Simulation summary

1. CrSi2-type TaGe2: optB88-vdW conventional cell volume (9 atoms) 150.4 Å³, volume per atom 16.71 Å³
2. Ti3Sn (Cmcm): MACE-MPA-0 (machine-learned potential) unit cell volume 286.9 Å³, number of atoms in the cell 16
3. SrZrSi (Pmmn): r²SCAN unit cell volume 2048 Å³, number of atoms in the cell 72
4. cubic perovskite SrLiH3: r²SCAN unit-cell volume (Z = 1) 54.70 Å³
5. ZnPbSSe (No. 186): LDA conventional cell volume 211.2 Å³, number of formula units Z 2, volume per atom 26.41 Å³
6. FeSi-type OsSi: LAK conventional cell volume (Z = 4) 109.0 Å³
7. RbBrF (No. 139): LDA unit cell volume 289.3 Å³, number of atoms in the cell 12, volume per atom 24.11 Å³
8. InAl3P3Sb (P3m1): GGA-PBEsol cell volume V 189.2 Å³, number of formula units Z 1, volume per atom 23.65 Å³
9. MgTl2As2 (R-3m): PBE+D3(BJ) unit cell volume (hexagonal axes, Z = 3) 400.7 Å³
10. D022 TaAl3 (I4/mmm): r²SCAN unit cell volume 125.0 Å³, number of atoms in the cell 8
11. Sn3Cd3Se5Te (P4mm): r²SCAN conventional cell volume (Z = 1) 314.6 Å³, volume per atom 26.22 Å³
12. CdNb2Ti (No. 131): PET-OMat-S (machine-learned potential) unit cell volume (8 atoms) 148.1 Å³